Q: What does DFT-r2SCAN give for Mn3As2 (C2/m, No. 12)?
A: The volume is 17.1 Å³ per atom.

Task: estimate the DFT-r2SCAN result for RhPtZnAl (P4mm).
Answer: interband ε2 (0.5 eV) 74, interband ε2 (0.75 eV) 45, interband ε2 (1 eV) 24, interband ε2 (1.25 eV) 20, interband ε2 (1.5 eV) 17 and interband ε2 (2 eV) 15

Q: What does DFT-HSE06 give for hexagonal ZnSe?
A: The calculated band gap is 2.56 eV.
Measurements on it find a band gap of 2.8 eV (wurtzite).

Task: estimate the r2SCAN + spin-orbit coupling result for SrAsF5 (Pbcm, No. 57).
Answer: valence spin splitting 0.00 meV, valence spin splitting coefficient α 0.00 eV Å, conduction spin splitting 0.00 meV and conduction spin splitting coefficient α 0.00 eV Å

Task: estimate the DFT-r2SCAN result for Cd5Se4S (R3m, No. 160).
Answer: net moment 0.00 μB per atom

Q: What does DFT-PBEsol give for RbHgInF6 (P312)?
A: The lowest optical phonon at the zone centre (negative if imaginary) is 47.13 cm⁻¹, the mean electronic relative permittivity is 2.244, the long-wavelength refractive index (mean over directions) is 1.498 and the birefringence (extraordinary less ordinary index) is -0.111.

Q: What does DFT-r2SCAN give for Nb3Al2C (P4132) (remark: metallic, and in good metals electrons carry most of the heat)?
A: The bulk over shear modulus is 1.61, the longitudinal sound speed is 7.54 km/s, the transverse sound speed is 4.39 km/s, the mean sound speed is 4.87 km/s, the Debye temperature is 589 K and the minimum lattice thermal conductivity is 1.5 W/(m K).

Task: estimate the r2SCAN+U result for CoAc3O6 (Cmc2_1, No. 36).
Answer: energy of formation -3.10 eV per atom

Q: What does DFT-PBEsol give for CdZn3SnO6 (R3m)?
A: The calculated band gap is 0.00 eV.

Task: estimate the r2SCAN+rVV10 result for P63/mmc AlTi4N3(0001) on P4/nmm TaMoN(001).
Answer: work of separation 3.31 J/m², shortest distance across 2.12 Å and contact potential 2.17 eV

Task: estimate the r2SCAN+rVV10 result for C9H12INO3 (P2_1, No. 4).
Answer: elastic constant (C44) 8.2 GPa, elastic constant (C55) 9.2 GPa, elastic constant (C66) 8.7 GPa, elastic constant (C15) -1.0 GPa, elastic constant (C25) 3.1 GPa and elastic constant (C35) 1.8 GPa

Q: What does r2SCAN+U+rVV10 give for NiK2Br2Cl2 (Fmmm, No. 69)?
A: The mean Bader basin volume (K) is 20.9 Å³, the mean Bader basin volume (Ni) is 16.2 Å³, the mean Bader basin volume (Br) is 40.7 Å³ and the mean Bader basin volume (Cl) is 32.5 Å³.